Sc3GaO6 (space group R3, rhombohedral) by MACE-MPA-0+D3(BJ) (machine-learned potential) => unit cell volume (hexagonal axes) 359.2 Å³, number of formula units Z 3
rock-salt GaTe (space group Fm-3m) by PET-OMat-S (machine-learned potential) => volume of the unit cell (Z = 4) 207.8 Å³, volume per atom 25.98 Å³
MgPd5AlGa (space group I4mm) by DFT (r2SCAN) => conventional cell volume 236.6 Å³, number of formula units Z 2, volume per atom 14.79 Å³
Ba2ZrTiO6 (space group Amm2) by DFT (LDA) => unit-cell volume (20 atoms) 271.4 Å³, volume per atom 13.57 Å³
ZrTiSi2O8 (space group C222, orthorhombic) by GAM => volume of the conventional unit cell (24 atoms) 263.3 Å³
CoPd (space group C2/m, monoclinic) by PET-OMat-S (machine-learned potential) => cell volume V (8 atoms) 106.6 Å³
ordered Cs0.5Li0.5Cl (space group P4/nmm, tetragonal) by r2SCAN+rVV10 => unit cell volume 221.3 Å³, number of atoms in the cell 8
Ti5VC6 (space group C2/m) by DFT-PBE => cell volume (24 atoms) 239.8 Å³
Mg2CuGaSe4 (space group I-42m, tetragonal) by DFT (LDA) => volume of the conventional unit cell (16 atoms) 367.1 Å³, volume per atom 22.94 Å³
Pb3NSb (space group Pm-3m, cubic) by DFT (LDA) => volume of the unit cell 126.5 Å³, number of formula units Z 1
monoclinic InGaO3 (space group C2/m, monoclinic) by MACE-MPA-0 (machine-learned potential) => unit-cell volume (Z = 4) 257.2 Å³, volume per atom 12.86 Å³
In2AlAs3 (space group I-4m2) by PET-OMAD-S (machine-learned potential) => conventional cell volume 315.9 Å³, number of formula units Z 2, volume per atom 26.32 Å³